{"compound": "PbZr3O8", "space_group": "I-42m", "method": "r2SCAN shifted to the HSE06 gap", "real part of the refractive index at 589 nm with the electric field perpendicular to c": 2.36, "refractive index along the c axis at 589 nm": 2.23}
{"compound": "Na2PtS2", "space_group": "Cmc21, No. 36", "method": "r2SCAN shifted to the HSE06 gap", "RI at 589 nm (along a)": 2.93, "refractive index along the b axis at 589 nm": 2.28, "refractive index along the c axis at 589 nm": 2.43}